First-principles data

## LiSr3AlSb2Se2 [P21/c]
r²SCAN results
cell volume V: 1057 Å³
number of atoms in the cell: 36

## TaZrCN [R3m]
GGA-PBE results
cell volume (hexagonal axes): 140.9 Å³
number of atoms in the cell: 12